According to r2SCAN shifted to the HSE06 gap, CaLaNpO6 (P-31c, trigonal) has a direct-transition absorption onset at α = 1 × 10⁴ cm⁻¹ of 3.28 eV, a computed absorption onset relative to the band gap of 0.27 eV, a direct-transition absorption onset at α = 10 × 10⁴ cm⁻¹ of 4.16 eV, a linear absorption coefficient (direct transitions, 589 nm) of 0.00 per μm and a limiting efficiency of a 0.5-micrometre-thick solar cell based on the direct absorption spectrum of 2.0 %. According to DFT-PBEsol, LaSb2O4Cl (P4/mmm) has a Debye temperature ΘD from the average sound velocity of 306.9 K. At the DFT-r2SCAN level, wurtz-kesterite Li2ZnSnSe4 shows a C44 of 17.3 GPa, a C55 of 15.8 GPa, a C66 of 13.2 GPa, a C15 of -0.1 GPa, a C25 of -0.1 GPa and a C35 of 0.4 GPa. According to r2SCAN+rVV10 with HSE06 band edges, Fm-3m BaTe(100) on R-3m UO2F2(0001) has a valence band offset of BaTe with respect to UO2F2 of 3.26 eV and a conduction band offset of BaTe with respect to UO2F2 of 0.99 eV.